Computed values

Crystal & Space group & Method & Effective mass of electrons in the (001) plane [mₑ] & Electron m* (∥ c) [mₑ] \\
\hline
rhombohedral Sb2(SO4)3 & R-3 & DFT-r2SCAN & 2.9 & 2.6 \\